Simulation summary

Q: What does DFT-r2SCAN give for VAsO<sub>5</sub> (space group No. 1)?
A: The volume of the conventional unit cell (Z = 2) is 242.8 Å³.

Task: estimate the DFT-PBE result for YF<sub>3</sub> (space group No. 221).
Answer: volume of the conventional unit cell (Z = 1) 83.79 Å³